Simulation summary

LaSr₂RbBr₈ (No. 10) was studied in hybrid DFT (HSE06), where its calculated band gap equals 5.20 eV.